DFT results

formula, symmetry, theory, result
YbNi2As2, No. 139, DFT (PBEsol), unit cell volume (10 atoms) 155.2 Å³
RbCu2I3, No. 63, r2SCAN+rVV10, unit cell volume 793.4 Å³; number of atoms in the cell 24
zircon-type LuVO4, No. 141, r2SCAN+D4, unit-cell volume (Z = 4) 303.8 Å³; volume per atom 12.66 Å³
Rb2InBiBrCl5, No. 1, r2SCAN meta-GGA, volume of the conventional unit cell 357.1 Å³; number of atoms in the cell 10; volume per atom 35.71 Å³
CuCdAs, No. 186, HSE06 hybrid DFT, volume of the conventional unit cell (6 atoms) 126.3 Å³; volume per atom 21.05 Å³
β-BeO, -, MS-B86bl, unit cell volume 58.54 Å³; number of atoms in the cell 8
Sn(IO3)4, No. 2, r2SCAN+rVV10, conventional cell volume (Z = 1) 260.9 Å³; volume per atom 15.35 Å³
TaNbS5, Imma, DFT (PBE), unit cell volume 697.6 Å³; number of formula units Z 4